Computed values

* V6O5F19 in P1, #1: r2SCAN+U+rVV10 mass density 3.46 g/cc